We ran r²SCAN+rVV10 with HSE06 band edges on chromium incorporated on the zinc sublattice in ZnCuAgSiTe<sub>4</sub> [I-4, tetragonal] (remark: further charges may be stable) and found that its ZPL energy for hole capture by the -1 charge state is 0.70 eV, its Franck–Condon relaxation energy on hole trapping by the -1 charge state is 0.09 eV, its luminescence band maximum for radiative capture of a hole by the defect with charge -1 is 0.61 eV and its emission linewidth at room temperature for hole capture by the -1 charge state is 0.16 eV.

We ran r²SCAN with HSE06 band edges on a vacancy on the niobium sublattice in half-Heusler RuNbSb [F-43m, cubic] and found that its ZPL energy for hole capture by the -2 charge state is 0.70 eV, its Franck–Condon relaxation energy on hole trapping by the -2 charge state is 0.19 eV, its mean energy of the phonons coupled to hole capture by a centre of charge -2 is 18 meV, its HR factor S, lower limit (h⁺ capture, charge state -2) is 10.9, its classical energy barrier for hole capture by multiphonon emission at charge -2 is 0.34 eV and its luminescence band maximum for radiative capture of a hole by the defect with charge -2 is 0.51 eV.

We ran r²SCAN with HSE06 band edges on nickel incorporated on the cadmium sublattice in mercury cadmium oxide (HgCdO<sub>2</sub>) [R-3m, rhombohedral] and found that its zero-phonon line energy E<sub>ZPL</sub> for capture of an electron by the defect with charge +1 is 0.98 eV, its E<sub>rel</sub> (e⁻ capture at q = +1) is 0.56 eV, its average phonon energy for electron capture in charge state +1 is 52 meV, its Huang–Rhys factor S (lower bound, electron capture, q = +1) is 10.7 and its configuration-coordinate crossing-point barrier for electron capture by the +1 charge state is 0.08 eV.

We ran r²SCAN with HSE06 band edges on fluorine incorporated on the oxygen sublattice in lithium tantalum niobium oxide (Li<sub>8</sub>TaNb<sub>7</sub>O<sub>24</sub>) [R3, rhombohedral] (site 9b at 0.02 0.67 0.22) (remark: further charges may be stable) and found that its ZPL energy for hole capture by the 0 charge state is 4.24 eV, its Franck–Condon relaxation energy on hole trapping by the 0 charge state is 0.79 eV, its mean energy of the phonons coupled to hole capture by a centre of charge 0 is 85 meV, its HR factor S, lower limit (h⁺ capture, charge state 0) is 9.2, its classical energy barrier for hole capture by multiphonon emission at charge 0 is 3.77 eV and its luminescence band maximum for radiative capture of a hole by the defect with charge 0 is 3.45 eV.

We ran r²SCAN+rVV10 with HSE06 band edges on nitrogen incorporated on the oxygen sublattice in CaBr<sub>2</sub>·6H<sub>2</sub>O [P321, trigonal] (site 3e at 0.3 0 0) and found that its zero-phonon line energy E<sub>ZPL</sub> for capture of an electron by the defect with charge 0 is 3.80 eV, its E<sub>rel</sub> (e⁻ capture at q = 0) is 2.59 eV, its emission peak energy for radiative electron capture in charge state 0 is 1.21 eV and its emission bandwidth at room temperature for electron capture by a center of charge 0 is 0.98 eV.

When a vacancy on the cadmium sublattice in CdS (cadmium sulphide) [P6<sub>3</sub>mc, hexagonal] (site 2b at 1/3 2/3 0.83) is calculated with r²SCAN+rVV10 with HSE06 band edges (remark: further charges may be stable), the zero-phonon line energy E<sub>ZPL</sub> for capture of an electron by the defect with charge -1 is 0.97 eV, the E<sub>rel</sub> (e⁻ capture at q = -1) is 0.49 eV, the average phonon energy for electron capture in charge state -1 is 20 meV, the Huang–Rhys factor S (lower bound, electron capture, q = -1) is 24.9, the configuration-coordinate crossing-point barrier for electron capture by the -1 charge state is 0.11 eV and the emission peak energy for radiative electron capture in charge state -1 is 0.47 eV.

When aluminum incorporated on the titanium sublattice in tetragonal perovskite BTO is calculated with r²SCAN with HSE06 band edges (remark: By its imaginary polar vibration the perfect crystal would distort at 0 K, and these numbers are for the undistorted form), the zero-phonon line energy E<sub>ZPL</sub> for capture of an electron by the defect with charge 0 is 2.74 eV, the E<sub>rel</sub> (e⁻ capture at q = 0) is 0.93 eV, the average phonon energy for electron capture in charge state 0 is 54 meV, the Huang–Rhys factor S (lower bound, electron capture, q = 0) is 17.2, the configuration-coordinate crossing-point barrier for electron capture by the 0 charge state is 0.88 eV and the emission peak energy for radiative electron capture in charge state 0 is 1.81 eV.

We ran r²SCAN+rVV10 with HSE06 band edges on F on I's site in Re6Se7I4 [R3c] (site 18b at 0.07 0.4 0.95) and found that its ZPL energy for hole capture by the -1 charge state is 2.17 eV, its Franck–Condon relaxation energy on hole trapping by the -1 charge state is 0.42 eV, its mean energy of the phonons coupled to hole capture by a centre of charge -1 is 8 meV, its HR factor S, lower limit (h⁺ capture, charge state -1) is 49.8, its classical energy barrier for hole capture by multiphonon emission at charge -1 is 1.80 eV and its luminescence band maximum for radiative capture of a hole by the defect with charge -1 is 1.74 eV.

We ran r²SCAN with HSE06 band edges on a vacancy on the hydrogen sublattice in Li<sub>2</sub>PtH<sub>6</sub> (lithium hexahydridoplatinate(IV)) [Fm-3m, cubic] and found that its ZPL energy for hole capture by the 0 charge state is 2.48 eV, its Franck–Condon relaxation energy on hole trapping by the 0 charge state is 1.31 eV, its mean energy of the phonons coupled to hole capture by a centre of charge 0 is 82 meV, its HR factor S, lower limit (h⁺ capture, charge state 0) is 16.1, its classical energy barrier for hole capture by multiphonon emission at charge 0 is 0.26 eV and its luminescence band maximum for radiative capture of a hole by the defect with charge 0 is 1.17 eV.

We ran r²SCAN with HSE06 band edges on a vacancy on the fluorine sublattice in cubic barium fluoride and found that its ZPL energy for hole capture by the 0 charge state is 6.89 eV, its mean energy of the phonons coupled to hole capture by a centre of charge 0 is 28 meV and its luminescence band maximum for radiative capture of a hole by the defect with charge 0 is 5.56 eV.

We ran r²SCAN+rVV10 with HSE06 band edges on fluorine incorporated on the selenium sublattice in AsSe<sub>2</sub> [C2, monoclinic] (site 4c at 0.17 0.79 0.85) (remark: further charges may be stable) and found that its ZPL energy for hole capture by the -1 charge state is 1.00 eV, its Franck–Condon relaxation energy on hole trapping by the -1 charge state is 0.43 eV, its mean energy of the phonons coupled to hole capture by a centre of charge -1 is 14 meV, its HR factor S, lower limit (h⁺ capture, charge state -1) is 31.1, its classical energy barrier for hole capture by multiphonon emission at charge -1 is 0.19 eV and its luminescence band maximum for radiative capture of a hole by the defect with charge -1 is 0.57 eV.

We ran r²SCAN with HSE06 band edges on Co on Al's site in La4Al2O9 [P21/c] (site 4e at 0.15 0.19 0.62) and found that its ZPL energy for hole capture by the -1 charge state is 3.15 eV, its Franck–Condon relaxation energy on hole trapping by the -1 charge state is 1.12 eV, its mean energy of the phonons coupled to hole capture by a centre of charge -1 is 68 meV, its HR factor S, lower limit (h⁺ capture, charge state -1) is 16.6 and its luminescence band maximum for radiative capture of a hole by the defect with charge -1 is 2.03 eV.